Within LDA, Bi2MnAlO6 [P4/mmm] (remark: doubtful; another spin order may be lower) is found to have a total spin moment of 2.72 μB/formula unit.
Within PBE, Hf2NiCu [Amm2] is found to have a total spin moment per formula unit of 0.00 μB.
Mn3(SeO3)4 [P-1] was studied in r²SCAN+U+rVV10, where its net magnetic moment equals 13.00 μB per formula unit.
zeta-Ta4C3 was studied in r2SCAN, where its net moment per formula unit equals 0.00 μB.
Within r2SCAN, Ag3Sb [P4/nmm] is found to have a total spin moment of 0.00 μB/formula unit.
CsCl-type MnZn was studied in r2SCAN, where its total spin moment equals 0.00 μB/formula unit.
NiCr2Te4 [C2/m] was studied in WC (remark: other calculations of this phase find no net moment), where its magnetic moment equals 5.56 μB/formula unit.
NbRuAs [P-62m] was studied in r2SCAN, where its net magnetic moment per formula unit equals 0.46 μB.